Task: estimate the r²SCAN result for Au₂MgZn (P4/mmm, No. 123).
Answer: calculated energy gap 0.00 eV